r²SCAN gives monoclinic SrZrGe2O7 (No. 5) a barrier height for polarisation switching, upper bound of 446 meV/atom, an upper bound on the ideal switching field of 135 MV/cm and an energy of the nonpolar reference structure relative to the polar phase of 446 meV/atom.
r²SCAN predicts that orthorhombic HfNiSi2 (No. 71) has a density of states at the Fermi energy of 0.46 per eV per atom.
r²SCAN gives orthorhombic Ca2IrCu (No. 38) a resistivity × MFP, worst axis of 63.8 ×10⁻¹⁶ Ω m².
r²SCAN gives Ca2Cu3O4Br2 (I4/mmm) an electron DOS mass mde of 1.7 m0, a CB effective density of states at room temperature of 5.6e+19 cm⁻³, a ΔE to next CB (same spin) of 0.25 eV, a ΔE from CBM to opposite-spin CBM of 0.04 eV, an effective mass of a hole (m*h) of 1.3 m0 and a valence-band density-of-states effective mass of 2.0 m0.
r2SCAN with spin–orbit coupling predicts that holes in monoclinic Sn2OF2 (No. 12) has a Seebeck coefficient at 600 K and a carrier concentration of 1e+18 cm⁻³ of 710 μV K⁻¹, a Seebeck coefficient at 600 K and a carrier concentration of 1e+19 cm⁻³ of 512 μV K⁻¹, a Seebeck coefficient at 600 K and a carrier concentration of 1e+20 cm⁻³ of 314 μV K⁻¹ and a Seebeck coefficient at 600 K and a carrier concentration of 1e+21 cm⁻³ of 125 μV K⁻¹.
GGA-PBEsol predicts that tetragonal ZrTaNb2 (No. 123) has a N(E) within ~0.4 eV of EF of 1.469 states/eV per atom, a Voigt–Reuss–Hill shear modulus of 32.55 GPa, an aggregate Young's modulus Y (VRH) of 91.04 GPa, an elastic constant C11 of 210.6 GPa, an elastic constant C12 of 128.1 GPa and an elastic constant C13 of 120.6 GPa.
r2SCAN+rVV10 gives monoclinic KPb2YBr8 (No. 10) a 3p-projected electron count per K site in the occupied bands of 6.0, a centre of gravity of the occupied K 3p states with respect to the top of the valence band of -11.94 eV, a 6s-projected electron count per Pb site in the occupied bands of 2.0, a centre of gravity of the occupied Pb 6s states with respect to the top of the valence band of -6.39 eV, a 6p-projected electron count per Pb site in the occupied bands of 1.3 and a 4d-projected electron count per Y site in the occupied bands of 1.6.
r²SCAN predicts that trigonal YScCF2 (No. 156) (at 300 K) has a frequency below which phonons contribute 50% of κL in 100 nm grains of 105 1/cm and a frequency below which phonons contribute 90% of κL in 100 nm grains of 342 1/cm.